compound & space group & case & theory & remark & result \\
\hline
monoclinic Sr2Zr3O8 & C2/m & Nb(Zr) defect, Wyckoff site 4h, x = 0, y = 0.26, z = 0.5 & r2SCAN with HSE06 band edges & further charges may be stable & donor level (1+/0) above Ev 4.17 eV; acceptor level (0/1-) above Ev 4.75 eV \\
tetragonal MgInAlSe4 & I-4 & - & r2SCAN meta-GGA & - & V/N 27.5 Å³ per atom \\
hexagonal V4C2AsS & P-6m2 & - & r2SCAN meta-GGA & - & bulk elastic modulus 213 GPa \\
hexagonal TiCrGaC & P6_3mc & - & r2SCAN meta-GGA & - & orbital-resolved DOS at EF for Ti 3d (eV⁻¹ per Ti atom) 0.51; orbital-resolved DOS at EF for Cr 3d (eV⁻¹ per Cr atom) 0.66; orbital-resolved DOS at EF for Ga 4s (eV⁻¹ per Ga atom) 0.010; orbital-resolved DOS at EF for Ga 4p (eV⁻¹ per Ga atom) 0.11; orbital-resolved DOS at EF for C 2p (eV⁻¹ per C atom) 0.053 \\
Sr3AgAu3 & C2/m & - & r2SCAN meta-GGA & - & calculated band gap including spin-orbit coupling 0.00 eV \\
cubic Be4PoTe3 & P-43m & H(i) defect & r2SCAN, against HSE06's band edges & - & donor ionization energy ΔED from the conduction band edge 1.52 eV; deepest defect transition level, from the nearer of the VBM and CBM 0.72 eV; acceptor charge transition level referenced to the VBM 0.72 eV; formation energy of interstitial H⁺ with the Fermi level at the valence band maximum 1.51 eV \\
rhombohedral ZrS2 & R-3m & positive charge carriers (holes) & HSE06 + spin-orbit coupling & - & maximum power factor divided by relaxation time at room temperature 11 ×10¹⁰ W/(m K² s); maximum power factor divided by relaxation time at 600 K 28 ×10¹⁰ W/(m K² s); maximum power factor divided by relaxation time at 900 K 49 ×10¹⁰ W/(m K² s) \\
hexagonal FrCoCl3 & P6_3/mmc & - & r2SCAN+U+rVV10 & - & effective mass of electrons 34.00 m_e \\
rhombohedral SrNi2Cu & R3m & - & r2SCAN meta-GGA & - & width of the photon-energy range with hyperbolic dispersion 0.00 eV; interband ε2 averaged over 800–2500 nm 18 \\
monoclinic Sr8Pd2In & C2/m & - & r2SCAN meta-GGA & - & average Bader charge of Sr 0.98 e; average Bader charge of Pd -2.60 e; average Bader charge of In -2.67 e \\
monoclinic RbK2InCl4 & P2/m & +1.5% equibiaxial strain in (001), other strain components zero & GGA-PBEsol & - & calculated minimum direct band gap 3.421 eV \\
calcium ferrite-type CaAl2O4 & Pnma & - & r2SCAN meta-GGA & without LO-TO splitting & highest phonon wavenumber at q = 0 (without LO–TO splitting) 795 cm⁻¹ \\